First-principles data

crystal  space group  method  bare conduction-electron plasma energy E$_{p}$ [eV]  lowest bare plasma energy over all polarisations [eV]  plasmonic quality factor −ε$_{1}$/ε$_{2}$ at 633 nm  solar absorptance at zero transmittance [%]  T$_{lum}$ (film thickness 10 nm) [%]  bandwidth of hyperbolic dispersion [eV]
Ca$_{2}$LaPt$_{9}$  R-3m  DFT (r2SCAN)  3.53  2.71  0.34  37  21  0.00